First-principles data

intermetallic Au<sub>2</sub>NiSn in P4/mmm was studied in optB86b-vdW, where its density of states N(E) averaged over approximately E<sub>F</sub> ± 0.2 eV equals 0.670 states/eV per atom and its average Fermi velocity equals 4.971 10⁵ m/s.
palladium fluoride (PdF<sub>3</sub>) in R-3c was studied in optB88-vdW, where its density of states N(E) averaged over approximately E<sub>F</sub> ± 0.2 eV equals 0.745 states/eV per atom.
calcium yttrium palladium arsenide (CaYPd<sub>2</sub>As<sub>2</sub>) in P-3m1 was studied in vdW-DF3-opt2, where its density of states N(E) averaged over approximately E<sub>F</sub> ± 0.2 eV equals 0.338 states/eV per atom.
intermetallic MoNi<sub>5</sub>Al<sub>4</sub> in P4/mmm (under biaxial strain of +0.5% in the (001) plane) was studied in HSE06, where its density of states N(E) averaged over approximately E<sub>F</sub> ± 0.2 eV equals 0.369 states/eV per atom.
Within HSE06, SrPt<sub>2</sub>GeAl in I-4m2 is found to have a density of states N(E) averaged over approximately E<sub>F</sub> ± 0.2 eV of 0.412 states/eV per atom, a VRH shear modulus G of 27.11 GPa, a Hill Young's modulus E<sub>H</sub> of 74.35 GPa, an elastic stiffness constant C<sub>11</sub> of 131.2 GPa, an elastic stiffness constant C<sub>12</sub> of 65.86 GPa and an elastic stiffness constant C<sub>13</sub> of 85.77 GPa.
Within BLYP, Hf<sub>4</sub>BC<sub>3</sub> in Pm-3m is found to have a density of states N(E) averaged over approximately E<sub>F</sub> ± 0.2 eV of 0.277 states/eV per atom.
Within WC, intermetallic LaZn<sub>2</sub>GaAl in Imm2 is found to have a density of states N(E) averaged over approximately E<sub>F</sub> ± 0.2 eV of 0.292 states/eV per atom.
intermetallic Pt<sub>2</sub>Cu<sub>3</sub>Al<sub>5</sub> in P4/mmm was studied in WC, where its density of states N(E) averaged over approximately E<sub>F</sub> ± 0.2 eV equals 0.273 states/eV per atom.